Simulation summary

At the r²SCAN level, ordered Hg₀.₂₅Cd₀.₇₅O (Pmmm) shows a cell volume V (8 atoms) of 107.0 Å³. At the GGA-PBEsol level, Sc₂Se₃ (R3̄c) shows a unit cell volume (hexagonal axes) of 707.8 Å³ and a number of atoms in the cell of 30. At the r²SCAN level, V₂O₅ (Cc) shows a unit cell volume (28 atoms) of 296.0 Å³. According to r²SCAN, Cs₆Gd₄O₉ (P3̄m1) has a unit cell volume of 473.7 Å³, a number of atoms in the cell of 19 and a volume per atom of 24.93 Å³. According to GGA-PBE, MgZn₂O₃ (P6₃mc) has a volume of the conventional unit cell of 147.9 Å³, a number of atoms in the cell of 12 and a volume per atom of 12.32 Å³. According to WC, B4 ZnO has a cell volume V of 46.81 Å³, a number of formula units Z of 2 and a volume per atom of 11.70 Å³. At the GGA-PBEsol level, ScTaO₄ (I4̄m2) shows a volume of the conventional unit cell of 157.4 Å³ and a number of atoms in the cell of 12. At the r²SCAN level, ZrTiNb₄Si₁₂ (P2) shows a volume of the conventional unit cell of 265.9 Å³ and a number of formula units Z of 1.